DFT results

r²SCAN gives Zn–Al–Sn–O glass (17.9 at.% Zn, 13.7 at.% Al, 10 at.% Sn and 58.4 at.% O) (remark: a learned potential made the glass) a dielectric constant κ (static) of 12.268. r²SCAN predicts that ordered In$_{0.5}$Al$_{0.5}$Sb (Cmmm) has a computed bandgap energy of 0.00 eV. PBEsol predicts that Ca$_6$AlSnO$_2$ (Fm$\bar{3}$m) has a formation energy per atom of -1.51 eV per atom. r²SCAN+rVV10 predicts that C$_{18}$H$_8$B$_2$N$_4$S$_4$ (P$\bar{1}$) has a pressure derivative of the band gap of 33.4 meV/GPa, a computed hydrostatic deformation potential of the gap (dE_g/dlnV) of -0.38 eV, a computed direct band gap deformation potential ∂E$_g$,dir/∂ln V of -0.80 eV and an incompressibility K of 11.4 GPa. SG4 gives ZnHg$_4$Se$_2$Te$_3$ (I$\bar{4}$m2) (remark: without LO-TO splitting) a highest optical phonon frequency at Γ of 181 cm-1. r²SCAN+rVV10 predicts that gallium sesquitelluride (Cc) (remark: without LO-TO splitting) has a highest optical phonon frequency at Γ of 235 cm-1. r²SCAN gives Pb$_5$Hf$_4$ZrO$_{15}$ (R3m) a density of 9.56 g/cm3, an energy relative to competing phases of 23 meV/atom and an atomization energy per atom of 6.26 eV per atom. r²SCAN + spin-orbit coupling gives holes in the valence band of beta-vanadia (P2$_1$/m) a thermoelectric power at 300 K and a carrier density of 1e+18 cm⁻³ of 710 μV K⁻¹, a thermoelectric power at 300 K and a carrier density of 1e+19 cm⁻³ of 512 μV K⁻¹, a thermoelectric power at 300 K and a carrier density of 1e+20 cm⁻³ of 318 μV K⁻¹ and a thermoelectric power at 300 K and a carrier density of 1e+21 cm⁻³ of 150 μV K⁻¹. Measurements on Cd2Re2O7 (Fd-3m) find a Debye temperature of 485 K (alpha-pyrochlore, calorimetric, from low-temperature heat capacity). r²SCAN gives cubic pyrochlore Cd$_2$Re$_2$O$_7$ a bulk/shear modulus ratio of 1.99, a compressional wave velocity of 5.82 km s⁻¹, a transverse speed of sound of 3.19 km s⁻¹, a Debye sound velocity v$_D$ of 3.56 km s⁻¹, a θ$_{Debye}$ of 461 K and a minimum lattice thermal conductivity of 1.3 W/(m·K). r²SCAN gives ordered Mg$_{0.5}$Hg$_{0.5}$S (P$\bar{4}$m2) (remark: signs depend on the cell's orientation) an electro-optical coefficient r51 of 8.47 pm/V and an electro-optical coefficient r13 of 4.35 pm/V. r²SCAN + spin-orbit coupling predicts that holes in WSeS (P-6m2) (remark: The undoped crystal's own electrons and holes change the coefficient by 10 μV/K or more up to 10¹⁸ per cm³ at 600 K and up to 10¹⁹ at 900 K, and the second set's often at heavier doping and lower temperature too. Those values hang on the gap, and on giving electrons and holes the same relaxation time. r2SCAN usually makes a gap too narrow. HSE06 gives these bands a gap of 0.98 eV) has a thermoelectric power at 900 K and a carrier density of 1e+18 cm⁻³ of 47 μV K⁻¹, a thermoelectric power at 900 K and a carrier density of 1e+19 cm⁻³ of 394 μV K⁻¹, a thermoelectric power at 900 K and a carrier density of 1e+20 cm⁻³ of 238 μV K⁻¹ and a thermoelectric power at 900 K and a carrier density of 1e+21 cm⁻³ of 87 μV K⁻¹. r²SCAN gives Zn2GeTe4 (I-42m) a formation energy per atom of -0.33 eV per atom.